Computed values

MnZrV2O8 (I-4m2) was studied in r2SCAN+U, where its minimum of the donor d character at the valence band edge and the acceptor d character at the conduction band edge equals 56 %.